Calculated properties

* CuBSe$_{2}$ (C2/m, No. 12), at a temperature of 300 K: r²SCAN (remark: metallic, and in good metals electrons carry most of the heat; the lattice part leaves out scattering by electrons, so may be too high) a-axis lattice thermal conductivity of a single 100 nm grain 1.8 W/(m K), lattice thermal conductivity along the b axis within a single 100 nm grain 1.1 W/(m K), intragranular κ$_{lat}$ along the c axis (grain size 100 nm) 2.0 W/(m K)